Cu4In4Se5S3 (space group Imm2) / PBEsol / reflectance at 589 nm: 28.64 % / refractive index at 589 nm: 2.961 / extinction coefficient at 589 nm: 0.953 / refractive index at 193 nm: 1.915 / extinction coefficient at 193 nm: 1.787
Co-Au-Cu compound CoAu4Cu5 (space group P3m1) / PBEsol / reflectance at 589 nm: 69.05 % / extinction coefficient at 589 nm: 3.696 / extinction coefficient at 193 nm: 1.471
ZrTeSe4 (space group P2/m), V substituting for Zr, 1 in 4 / r2SCAN+D3(BJ) / reflectance at 589 nm: 42.10 % / refractive index at 589 nm: 3.733 / extinction coefficient at 589 nm: 1.841 / refractive index at 193 nm: 0.932 / extinction coefficient at 193 nm: 1.612
Mg4GaSn5 (space group P4/mmm), +3% uniaxial strain along [110] / PBEsol / reflectance at 589 nm: 74.99 % / refractive index at 589 nm: 2.530 / extinction coefficient at 589 nm: 5.292 / refractive index at 193 nm: 0.205 / extinction coefficient at 193 nm: 1.948